DFT (r2SCAN) gives YScPt6 (space group P4/mmm) an abs. cross section per particle volume (small sphere in water, 400–700 nm) of 7.6 μm²/μm³ and an abs. cross section per particle volume (small sphere in water, 700–1350 nm) of 4.8 μm²/μm³.

hybrid DFT (HSE06) predicts that Ti5S4 (space group I4/m) has a theoretical energy band gap of 0.00 eV.

r²SCAN+SOC gives CB electrons in IrGa3 (space group P42/mnm) (remark: The undoped crystal's own electrons and holes change the coefficient by 10 μV/K or more up to 10¹⁹ per cm³ at 300 K, up to 10²⁰ at 600 K and up to 10²⁰ at 900 K, and the second set's often at heavier doping and lower temperature too. Those values, of which some even have their sign reversed, hang on the gap, and on giving electrons and holes the same relaxation time. HSE06 gives these bands no gap) a (S²σ/τ)_max at T = 600 K subject to abs(S) ≥ 100 μV/K of 29 ×10¹⁰ W/(m K² s).

r²SCAN+rVV10 predicts that C6H9N3O5S (space group Cc) has an effective mass of holes at 6° to the c-axis of 23 m_0.

r²SCAN+SOC predicts that electrons in Bi2GeTe4 (space group R-3m) (remark: The undoped crystal's own electrons and holes change the coefficient by 10 μV/K or more up to 10¹⁸ per cm³ at 300 K, up to 10¹⁹ at 600 K and up to 10²⁰ at 900 K, and the second set's often at heavier doping and lower temperature too. Those values, of which some even have their sign reversed, hang on the gap, and on giving electrons and holes the same relaxation time. r2SCAN usually makes a gap too narrow. HSE06 gives these bands a gap of 0.07 eV) has a S at carrier concentration 1e+18 cm⁻³ and T = 600 K of 59 uV/K, a S at carrier concentration 1e+19 cm⁻³ and T = 600 K of -15 uV/K and a S at carrier concentration 1e+20 cm⁻³ and T = 600 K of -103 uV/K.

r²SCAN shifted to the HSE06 gap gives SbP2O7 (space group Pna21) a refractive index along the a axis at 589 nm of 1.75, a n (E ∥ b, λ = 589 nm) of 1.72 and a n_c(589 nm) of 1.75.

DFT (r2SCAN) predicts that hexagonal perovskite Ba3MgIr2O9 has a mean net atomic charge of Ba from Bader analysis of 1.61 e, a mean net atomic charge of Mg from Bader analysis of 1.78 e, a mean net atomic charge of Ir from Bader analysis of 1.90 e and a mean net atomic charge of O from Bader analysis of -1.16 e.

hybrid DFT (HSE06) predicts that an AgMgAlF6(10-12) slab (space group P-31c) (terminated by 3 F, with F beneath, from the bulk band edges) has a conduction band minimum below the vacuum level of 3.04 eV.

r²SCAN+SOC gives holes in Au2TeS (space group Cm) (remark: The undoped crystal's own electrons and holes change the coefficient by 10 μV/K or more up to 10²⁰ per cm³ at 300 K, up to 10²¹ at 600 K and up to 10²¹ at 900 K, and the second set's often at heavier doping and lower temperature too. Those values, of which some even have their sign reversed, hang on the overlap, and on giving electrons and holes the same relaxation time. r2SCAN can close a real gap. HSE06 gives these bands no gap) a S at carrier concentration 1e+18 cm⁻³ and T = 300 K of -5 uV/K, a S at carrier concentration 1e+19 cm⁻³ and T = 300 K of -4 uV/K, a S at carrier concentration 1e+20 cm⁻³ and T = 300 K of 7 uV/K and a S at carrier concentration 1e+21 cm⁻³ and T = 300 K of 34 uV/K.

DFT (r2SCAN) gives Na6PuO6 (space group R-3) an E_hull of 7 meV per atom, a cohesive energy per atom of 4.12 eV per atom, a ρ of 4.43 g/cm3 and a ΔE_f with SOC of -2.089 eV per atom.

DFT (r2SCAN) predicts that RbCu2(SO4)2(OH)·H2O (space group Cm) has a theoretical energy band gap of 1.51 eV.

r²SCAN+SOC predicts that holes in tungsten dioxydifluoride (space group Cmcm) has a S at carrier concentration 1e+18 cm⁻³ and T = 600 K of 721 uV/K, a S at carrier concentration 1e+19 cm⁻³ and T = 600 K of 522 uV/K, a S at carrier concentration 1e+20 cm⁻³ and T = 600 K of 324 uV/K and a S at carrier concentration 1e+21 cm⁻³ and T = 600 K of 129 uV/K.

r²SCAN+rVV10 gives C18H15NO3 (space group P-1) an E_hull of 183 meV per atom, a cohesive energy per atom of 5.23 eV per atom and a ρ of 1.44 g/cm3.

r²SCAN+rVV10 gives Na2ThGeSe4 (space group P2/m) a number of 4p electrons per selenium atom in filled states of 4.7 and an occupied Se 4p band center relative to the valence band maximum of -2.19 eV.

r²SCAN with HSE06 band edges gives a Sc5Pb3 contact to Cd2SeTe (110) (remark: this method failed its lab check) a barrier height Φ_Bn of -0.50 eV and a barrier height Φ_Bp of 1.60 eV.

r²SCAN+rVV10 gives TlUH2Br8 (space group P-1) a stiffness coefficient c11 of 15.5 GPa, a stiffness coefficient c12 of 6.8 GPa, a stiffness coefficient c13 of 5.2 GPa, a stiffness coefficient c22 of 17.2 GPa, a stiffness coefficient c23 of 10.0 GPa and a stiffness coefficient c33 of 17.5 GPa.